{"formula": "monoclinic Pt2Ta2SSe7", "sg": "Pm, #6", "xc": "PBE+D3(BJ)", "unit cell volume [Å³]": 247.4, "number of formula units Z": 1, "volume per atom [Å³]": 20.62}
{"formula": "orthorhombic PdRb2BrCl2I", "sg": "Amm2, #38", "xc": "DFT-PBEsol", "volume of the conventional unit cell (Z = 2) [Å³]": 483.5, "volume per atom [Å³]": 34.54}
{"formula": "orthorhombic AuFrSe", "sg": "Cmcm, #63", "xc": "r2SCAN+D3(BJ)-ATM", "volume of the conventional unit cell [Å³]": 489.0, "number of formula units Z": 4}
{"formula": "orthorhombic Pt6Co5W", "sg": "Cmmm, #65", "xc": "DFT-r2SCAN", "unit cell volume [Å³]": 329.1, "number of formula units Z": 2, "volume per atom [Å³]": 13.71}
{"formula": "orthorhombic ScSrO2", "sg": "Pmn21, #31", "xc": "DFT-r2SCAN", "unit-cell volume [Å³]": 1171, "number of atoms in the cell": 64}
{"formula": "Sc4O2SbTe", "sg": "P-6m2", "xc": "SevenNet-0 (machine-learned potential)", "unit cell volume (Z = 1) [Å³]": 138.4}
{"formula": "triclinic C9H13N3O4", "sg": "P-1, #2", "xc": "r2SCAN+rVV10", "unit cell volume (Z = 2) [Å³]": 499.4}
{"formula": "cubic carbon dioxide", "sg": "Fm-3m, #225", "xc": "BEEF-vdW", "unit cell volume [Å³]": 93.73, "number of formula units Z": 4, "volume per atom [Å³]": 7.811}
{"formula": "tetragonal rubidium tetraperoxoniobate", "sg": "I-42m, #121", "xc": "DFT-r2SCAN", "unit cell volume (24 atoms) [Å³]": 401.3, "volume per atom [Å³]": 16.72}
{"formula": "rhombohedral Al5N4Sb", "sg": "R3m, #160", "xc": "DFT-PBEsol", "volume of the conventional unit cell (hexagonal axes, Z = 3) [Å³]": 398.2}
{"formula": "D022 niobium trialuminide", "sg": "I4/mmm, #139", "xc": "DFT-HSE06", "unit cell volume (8 atoms) [Å³]": 125.8, "volume per atom [Å³]": 15.72}
{"formula": "trigonal SnP2O6F2", "sg": "P-3, #147", "xc": "rev-vdW-DF2", "conventional cell volume (11 atoms) [Å³]": 148.4, "volume per atom [Å³]": 13.49}
{"formula": "cubic Nb2BaKO6", "sg": "Fm-3m, #225", "xc": "DFT-r2SCAN", "cell volume V (Z = 4) [Å³]": 531.2}
{"formula": "tetragonal InAg2BSe4", "sg": "I-4, #82", "xc": "MACE-MPA-0 (machine-learned potential)", "unit cell volume [Å³]": 388.0, "number of formula units Z": 2}
{"formula": "rock-salt GaN", "sg": "Fm-3m", "xc": "DFT (LDA)", "unit cell volume [Å³]": 73.36, "number of atoms in the cell": 8}
{"formula": "tetragonal molybdenum digermanide", "xc": "WC", "unit cell volume [Å³]": 89.65, "number of atoms in the cell": 6, "volume per atom [Å³]": 14.94}
{"formula": "monoclinic Sr2CAs2ClBr", "sg": "Cm, #8", "xc": "DFT-HSE06", "volume of the unit cell (Z = 2) [Å³]": 418.6}
{"formula": "trigonal CsRb2H6B", "sg": "P3m1, #156", "xc": "r2SCAN+rVV10", "volume of the conventional unit cell [Å³]": 197.7, "number of atoms in the cell": 10, "volume per atom [Å³]": 19.77}
{"formula": "rhombohedral Sn3Rh4Sb6Se3", "sg": "R3, #146", "xc": "r2SCAN+rVV10", "volume of the unit cell (hexagonal axes) [Å³]": 1140, "number of atoms in the cell": 48}
{"formula": "ScGaN2", "sg": "R-3m", "xc": "DFT-r2SCAN", "cell volume V (hexagonal axes, 12 atoms) [Å³]": 124.4, "volume per atom [Å³]": 10.37}
{"formula": "trigonal VInMgCl6", "sg": "P312, #149", "xc": "DFT-r2SCAN", "volume of the conventional unit cell (Z = 1) [Å³]": 229.9}
{"formula": "monoclinic zirconium trisulfide", "sg": "P21/m, #11", "xc": "r2SCAN0", "cell volume V [Å³]": 172.2, "number of formula units Z": 2}
{"formula": "monoclinic ordered GeS0.25Te0.75", "sg": "Pm, #6", "xc": "optB88-vdW", "unit-cell volume (8 atoms) [Å³]": 224.6}
{"formula": "orthorhombic RuTi2O6", "sg": "Pmn21, #31", "xc": "r2SCANh", "unit cell volume [Å³]": 187.2, "number of formula units Z": 2}